Fe4CoPt3 in P4/mmm; PET-OMat-S (machine-learned potential); formation energy: -0.17 eV/atom
In4NP2As in R3m; DFT (r2SCAN); formation energy: -0.15 eV/atom
Au2SbF8 in C2/m; r2SCAN+rVV10; formation energy: -1.70 eV/atom
Tl2Ge2O7 in P41212; DFT (r2SCAN); formation energy: -1.30 eV/atom
Cs2KCuCl6 in Fm-3m; r2SCAN+rVV10; formation energy: -1.68 eV/atom
Be2B24C in C222; DFT (r2SCAN); formation energy: -0.14 eV/atom
CeSe2Cl2 in C2/m; r2SCAN+rVV10; formation energy: -1.76 eV/atom
CeNiBiH2 in P63/mmc; DFT (r2SCAN); formation energy: -0.56 eV/atom
Zn5Ga16Sn3Sb24 in P2; DFT (r2SCAN); formation energy: -0.18 eV/atom
CaMnSb2 in P4/nmm; DFT (r2SCAN); formation energy: -0.69 eV/atom
Ag3Au3O4 in R-3m; MACE-MPA-0 (machine-learned potential); formation energy: -0.13 eV/atom
Y2PtAu in P21/m; DFT (r2SCAN); formation energy: -1.16 eV/atom
Nb3VTe6 in P6322; r2SCAN+rVV10; formation energy: -0.60 eV/atom
InGa3Al3Sb7 in R3m; DFT (PBEsol); formation energy: -0.10 eV/atom
BaMgPdZn2 in Imm2; DFT (r2SCAN); formation energy: -0.35 eV/atom
Cd4HgZnTe6 in P3m1; PET-OMAD-S (machine-learned potential); formation energy: -0.33 eV/atom